MoReS<sub>2</sub>Se<sub>2</sub> (P3m1) by vdW-DF-C09 → volume of the conventional unit cell 110.9 Å³, number of formula units Z 1
CuCr<sub>2</sub>TeSe<sub>2</sub>Cl (P4<sub>1</sub>) by r²SCAN → unit cell volume 602.6 Å³, number of atoms in the cell 28
W<sub>7</sub>Nb (Pm-3) by PBE → volume of the unit cell (8 atoms) 133.3 Å³
Al2NP (Pmma) by r2SCAN+D3(BJ) (remark: doubtful: the cells may differ in a second way, such as a distortion that only some of them made, so their differences needn't come from the stated change) → cell volume V 112.7 Å³, number of formula units Z 2
Mn<sub>2</sub>AuAl (P4/mmm) by LDA → unit cell volume 55.49 Å³, number of atoms in the cell 4, volume per atom 13.87 Å³
ThCr2Si2-type Co<sub>2</sub>ScSi<sub>2</sub> by PET-OMAD-S (machine-learned potential) → cell volume (10 atoms) 132.3 Å³, volume per atom 13.23 Å³
monoclinic WO3 (P21/c) by HSE06+D3 → unit cell volume (Z = 8) 418.6 Å³, volume per atom 13.08 Å³
Pt<sub>2</sub>Cu<sub>2</sub>Al (I4/mmm) by PET-OMat-S (machine-learned potential) → volume of the unit cell 137.0 Å³, number of formula units Z 2
SnGe2 (C2/m) by MACE-MPA-0 (machine-learned potential) → volume of the conventional unit cell 324.6 Å³, number of formula units Z 4
Sr<sub>5</sub>Rh<sub>2</sub>Zn<sub>5</sub> (C2/m) by r²SCAN → unit cell volume (Z = 2) 650.9 Å³, volume per atom 27.12 Å³
Zn<sub>5</sub>Se<sub>2</sub>Te<sub>3</sub> (R3m) by r²SCAN → volume of the conventional unit cell (hexagonal axes) 787.0 Å³, number of formula units Z 3
dizinc stannate (Zn<sub>2</sub>SnO<sub>4</sub>) (C2/m) by MACE-MPA-0 (machine-learned potential) → cell volume V 182.7 Å³, number of atoms in the cell 14